Simulation summary

With r2SCAN, we obtain for NiAs-type ScTe (+1.2% [0001] uniaxial strain) a frequency of the lowest Γ-point optical mode (negative values denote imaginary frequencies) of 118.3 cm⁻¹. Calculations on Al3Cu2Ni in P4/mmm with PET-OMAD-S (machine-learned potential) yield a frequency of the lowest Γ-point optical mode (negative values denote imaginary frequencies) of 120.5 cm⁻¹. With MACE-MPA-0 (machine-learned potential), we obtain for Mo3RuN4 in P-6m2 a frequency of the lowest Γ-point optical mode (negative values denote imaginary frequencies) of 38.95 cm⁻¹. Calculations on In2CuAu in P-3m1 with PET-MAD-S 1.6 (machine-learned potential) yield a frequency of the lowest Γ-point optical mode (negative values denote imaginary frequencies) of 79.73 cm⁻¹. Calculations on AlBNSb in R3m with LDA yield a frequency of the lowest Γ-point optical mode (negative values denote imaginary frequencies) of 77.21 cm⁻¹. With r2SCAN, we obtain for hcp Cd (sheared by +3% between the [0001] and [11-20] axes) a frequency of the lowest Γ-point optical mode (negative values denote imaginary frequencies) of 35.60 cm⁻¹. With PBEsol, we obtain for TaTiRu2 in P4/mmm a frequency of the lowest Γ-point optical mode (negative values denote imaginary frequencies) of 128.7 cm⁻¹. With PET-MAD-S 1.6 (machine-learned potential), we obtain for WTa2N3 in P-6m2 a frequency of the lowest Γ-point optical mode (negative values denote imaginary frequencies) of 105.2 cm⁻¹. With LDA, we obtain for HgCu2Ni in P4/mmm a frequency of the lowest Γ-point optical mode (negative values denote imaginary frequencies) of 106.5 cm⁻¹. With PBEsol, we obtain for TaTiCN in P3m1 a frequency of the lowest Γ-point optical mode (negative values denote imaginary frequencies) of 207.4 cm⁻¹, an ab-plane electron-phonon resistivity at 300 K of 31.00 uOhm cm, a phonon-limited resistivity along the c axis at 300 K of 14.64 uOhm cm, an electron-phonon coupling parameter of 0.397 and an electron mean free path (EMFP) at 300 K of 7.905 nm. Calculations on MoNbCSi in P3m1 with MACE-MPA-0 (machine-learned potential) yield a frequency of the lowest Γ-point optical mode (negative values denote imaginary frequencies) of 119.0 cm⁻¹. With PBE+D3(BJ), we obtain for hexagonal InGaO3 in P63/mmc a frequency of the lowest Γ-point optical mode (negative values denote imaginary frequencies) of 80.56 cm⁻¹. Calculations on beta-Sn in I41/amd (+0.8% biaxial strain in the (001) plane) with PBEsol yield a frequency of the lowest Γ-point optical mode (negative values denote imaginary frequencies) of 42.33 cm⁻¹, an ab-plane electron-phonon resistivity at 300 K of 8.733 uOhm cm, a phonon-limited resistivity along the c axis at 300 K of 13.36 uOhm cm, an electron-phonon coupling parameter of 0.767 and an electron mean free path (EMFP) at 300 K of 9.014 nm. Experimentally, unstrained Sn (I41/amd) has a resistivity of 13.1 μΩ cm (single crystal, along c, 298 K) and an electron–phonon coupling constant of 0.72 (tunnelling). Experimentally, unstrained Sn (tetragonal, I41/amd) has a resistivity of 9.9 μΩ cm (single crystal, in the basal plane, 293 K). With PBEsol, we obtain for NbTa3C4 in P4/mmm a frequency of the lowest Γ-point optical mode (negative values denote imaginary frequencies) of 116.3 cm⁻¹, an ab-plane electron-phonon resistivity at 300 K of 16.19 uOhm cm, a phonon-limited resistivity along the c axis at 300 K of 17.50 uOhm cm, an electron-phonon coupling parameter of 0.777 and an electron mean free path (EMFP) at 300 K of 4.450 nm. Calculations on Cu2NiCo in Pmm2 with PET-OMat-S (machine-learned potential) yield a frequency of the lowest Γ-point optical mode (negative values denote imaginary frequencies) of 112.5 cm⁻¹. With PBE, we obtain for Ru2GeSi in P4/mmm a frequency of the lowest Γ-point optical mode (negative values denote imaginary frequencies) of 107.6 cm⁻¹. With PBEsol, we obtain for NaCrSe2 in R-3m (+4.5% shear strain between [0001] and [1-100]) a frequency of the lowest Γ-point optical mode (negative values denote imaginary frequencies) of 103.5 cm⁻¹. Calculations on cubic AlP ((001) in-plane biaxial strain of +1%) with PBEsol yield a frequency of the lowest Γ-point optical mode (negative values denote imaginary frequencies) of 427.0 cm⁻¹, a Tr(κ_L)/3 at 300 K of 84.32 W m⁻¹ K⁻¹, a phonon thermal conductivity perpendicular to the c-axis at 300 K of 86.01 W m⁻¹ K⁻¹, a c-axis lattice thermal conductivity at 300 K of 80.93 W m⁻¹ K⁻¹ and a mean phonon thermal conductivity κ_ph at 300 K, excluding phonon-isotope scattering of 84.32 W m⁻¹ K⁻¹. In experiments on unstrained AlP (cubic, F-43m), the thermal conductivity is 92 W/(m K). In experiments on unstrained AlP (zincblende, F-43m), the thermal conductivity is 0.9 W/(cm K). With PBEsol, we obtain for delafossite InAgO2 (at p = 10 GPa) a frequency of the lowest Γ-point optical mode (negative values denote imaginary frequencies) of 78.20 cm⁻¹. With PBEsol, we obtain for AlInP2 in P3m1 (with the lattice vectors of GaAlP2) (remark: doubtful) a frequency of the lowest Γ-point optical mode (negative values denote imaginary frequencies) of 43.79 cm⁻¹. With PET-MAD-S 1.6 (machine-learned potential), we obtain for ZrHfN2 in P-6m2 a frequency of the lowest Γ-point optical mode (negative values denote imaginary frequencies) of 154.3 cm⁻¹. With PBE, we obtain for rhombohedral Sb in R-3m a frequency of the lowest Γ-point optical mode (negative values denote imaginary frequencies) of 104.5 cm⁻¹. Calculations on Nb2MoRu in P4/mmm with r2SCAN yield a frequency of the lowest Γ-point optical mode (negative values denote imaginary frequencies) of 123.8 cm⁻¹. Calculations on Zn4RbAs3 in P4/mmm ((001) in-plane biaxial strain of -1.5%) with PET-OMat-S (machine-learned potential) yield a frequency of the lowest Γ-point optical mode (negative values denote imaginary frequencies) of 41.45 cm⁻¹. With PBEsol, we obtain for hexagonal diamond Si in P63/mmc (+1.5% shear strain between [1-100] and [11-20]) a frequency of the lowest Γ-point optical mode (negative values denote imaginary frequencies) of 93.11 cm⁻¹, a Tr(κ_L)/3 at 300 K of 95.69 W m⁻¹ K⁻¹, a phonon thermal conductivity perpendicular to the c-axis at 300 K of 102.4 W m⁻¹ K⁻¹, a c-axis lattice thermal conductivity at 300 K of 82.33 W m⁻¹ K⁻¹ and a mean phonon thermal conductivity κ_ph at 300 K, excluding phonon-isotope scattering of 100.1 W m⁻¹ K⁻¹. When unstrained Si (Fd-3m) is measured, the thermal conductivity is 157 W/(m K) (intrinsic, pure). When unstrained Si (diamond, Fd-3m) is measured, the thermal conductivity is 149 W/(m K) (298 K) and the thermal conductivity is 1.5 W/(cm K). With GFN1-xTB (tight binding), we obtain for hcp Ru (at p = 3 GPa) a frequency of the lowest Γ-point optical mode (negative values denote imaginary frequencies) of 162.8 cm⁻¹. With PET-MAD-S 1.6 (machine-learned potential), we obtain for LiBC in P63/mmc (at p = 12 GPa) a frequency of the lowest Γ-point optical mode (negative values denote imaginary frequencies) of 198.7 cm⁻¹, a Tr(κ_L)/3 at 300 K of 98.15 W m⁻¹ K⁻¹, a phonon thermal conductivity perpendicular to the c-axis at 300 K of 133.3 W m⁻¹ K⁻¹, a c-axis lattice thermal conductivity at 300 K of 27.84 W m⁻¹ K⁻¹ and a mean phonon thermal conductivity κ_ph at 300 K, excluding phonon-isotope scattering of 121.3 W m⁻¹ K⁻¹. Calculations on t-Te ((0001) in-plane biaxial strain of +1.5%) with PBEsol+D3 yield a frequency of the lowest Γ-point optical mode (negative values denote imaginary frequencies) of 65.86 cm⁻¹. With MACE-MPA-0 (machine-learned potential), we obtain for W2MoTa in P4/mmm a frequency of the lowest Γ-point optical mode (negative values denote imaginary frequencies) of 132.0 cm⁻¹. With PBEsol, we obtain for rock-salt SrS in Fm-3m (+3.6% uniaxial strain along [111]) a frequency of the lowest Γ-point optical mode (negative values denote imaginary frequencies) of 176.6 cm⁻¹, a Tr(κ_L)/3 at 300 K of 10.48 W m⁻¹ K⁻¹, a phonon thermal conductivity perpendicular to the c-axis at 300 K of 10.54 W m⁻¹ K⁻¹, a c-axis lattice thermal conductivity at 300 K of 10.36 W m⁻¹ K⁻¹ and a mean phonon thermal conductivity κ_ph at 300 K, excluding phonon-isotope scattering of 10.55 W m⁻¹ K⁻¹. With PBEsol, we obtain for cubic SrCl2 a frequency of the lowest Γ-point optical mode (negative values denote imaginary frequencies) of 143.9 cm⁻¹, a Tr(κ_L)/3 at 300 K of 2.902 W m⁻¹ K⁻¹ and a mean phonon thermal conductivity κ_ph at 300 K, excluding phonon-isotope scattering of 2.925 W m⁻¹ K⁻¹. Experimentally, it has a thermal conductivity of 2.11 W/(m K) (ceramic, 300 K, hot-pressed, impure, corrected for 3 vol% TiO2 opacifier). Calculations on MoRu in R-3m (with the lattice vectors of RuRh) with r2SCAN yield a frequency of the lowest Γ-point optical mode (negative values denote imaginary frequencies) of 126.9 cm⁻¹.